Computed values

When Rh3Te2 on Si(111) is calculated with r2SCAN with HSE06 band edges (remark: this method failed its lab check), the Schottky barrier to the conduction band is 0.60 eV and the Schottky barrier to the valence band is 0.52 eV. We ran LAK on Li3NiCoMnO6 [C2] and found that its Ni spin moment is 1.65 μ_B and its Mn spin moment is 2.64 μ_B. We ran r2SCAN on ScHf4N4 [#87] and found that its scandium electric field gradient (Vzz) is 2.86 ×10²¹ V/m², its ηQ(Sc) is 0.00, its Sc NQCC (absolute value) is 15.2 MHz, its highest pure quadrupole resonance frequency of scandium is 3.26 MHz, its hafnium electric field gradient (Vzz) is 4.43 ×10²¹ V/m² and its ηQ(Hf) is 0.30. When an O substitutional on F in PdF2-type MgF2 is calculated with r2SCAN, against HSE06's band edges, the defect emission peak energy is 2.17 eV and the classical capture barrier height in the configuration coordinate diagram is 0.45 eV. We ran PBEsol on Cs3TaS2Se2 [Fmm2] and found that its compression modulus is 16 GPa. We ran r2SCAN on Ti2Ru3As2 [R3m] (at 300 K) and found that its frequency ω at which the normalized cumulative κL reaches 50% is 93 cm^-1 and its frequency ω at which the normalized cumulative κL reaches 90% is 183 cm^-1. We ran r2SCAN on Ba4SrAg [C2/c] and found that its atomisation energy per atom is 2.16 eV/atom and its mass per unit volume is 3.77 g/cm^3. We ran r2SCAN on a Nb3As(100) slab [#86] (Nb termination above As) and found that its mean in-plane tensile surface stress is 0.8 N/m. When Ta2Ir [#139] is calculated with HSE06, the lowest zone-center optical phonon frequency (negative if imaginary) is 106.8 cm^-1. We ran r2SCAN+rVV10 on CsCuZrTeS2 [#63] and found that its CIELAB lightness L* is 64, its CIE 1976 a* coordinate is 4, its b* is -3 and its colour coordinate C* (CIELAB) is 5. When amorphous Al64P25B11 oxide is calculated with r2SCAN+rVV10 (remark: a learned potential made the glass), the average Al Born effective charge Z* is 2.79 e, the average B Born effective charge Z* is 2.24 e, the average O Born effective charge Z* is -1.67 e and the average P Born effective charge Z* is 3.53 e. When Nb2CrB2 [#127] is calculated with r2SCAN + SOC, the magneto-crystalline anisotropy energy E_MCA is -0.061 meV per magnetic atom. We ran Boltzmann equation in the hybrid HSE06 on MgNi4O8 [#166] (temperature: 300) (remark: without scattering by spins, k-mesh untested) and found that its average lattice thermal conductivity at 300 K from the Boltzmann transport equation (HSE06) is 30.73 W/mK, its LTC in the most thermally resistive direction at 300 K from the phonon Boltzmann equation at the HSE06 level is 8.44 W/mK and its max-to-min anisotropy ratio of the phonon thermal conductivity at 300 K from HSE06 BTE calculations is 4.96. When a film of Cd(0001) on Ti-terminated 211 MAX-structured Ti2AlN(0001) is calculated with r2SCAN+rVV10, the work of separation (WoS) is 2.99 J/m2, the W_adh (upper limit 2 × metal surface energy) is 0.92 J/m2, the angle of contact is 0 ° and the separation between the metal and substrate slabs is 2.41 Å. When TiRhAl2 [#139] (at 4.5 GPa) is calculated with HSE06, the volume is 14.1 Å3/atom. When Fe2Ni3Pt2 [#12] is calculated with r2SCAN, the G-modulus is 69.9 GPa, the E is 189 GPa, the Poisson's ratio σ is 0.35, the mass per unit volume is 12.9 g/cm^3, the bulk modulus (K) is 211 GPa and the universal anisotropy is 1.2.